First-principles data

Calculations on ordered Mg₀.₅Zn₀.₅TiO₃ (R3) with r²SCAN yield an E_f of -3.0 eV per atom.
Calculations on ordered CuIn₀.₅Ga₀.₅O₂ (C2/m) with r²SCAN yield an E_f of -1.4 eV per atom.